Computed values

## Na2TiCrS4 in No. 10
r2SCAN results
volume of the conventional unit cell (8 atoms): 146.5 Å³

## CdHg2Zn2Se5 in No. 44
r2SCAN results
volume of the conventional unit cell: 530.4 Å³
number of atoms in the cell: 20